Computed values

r2SCAN+U predicts that Cu1 F6 Fe1 Ni1 [P42nm] has a square root of the per-axis mean-square displacement (MSD) of Cu at 0 K of 0.042 Å, a square root of the per-axis mean-square displacement (MSD) of Ni at 0 K of 0.041 Å, a square root of the per-axis mean-square displacement (MSD) of Fe at 0 K of 0.042 Å and a square root of the per-axis mean-square displacement (MSD) of F at 0 K of 0.064 Å.

DFT-PBEsol predicts that Co4 Si1 [I4/m] has a lowest zone-centre optic mode frequency (negative when imaginary) of 191.8 cm⁻¹.